First-principles data

HSE06 hybrid DFT gives zinc metatitanate in Pnma, No. 62 a bulk modulus of 217 GPa.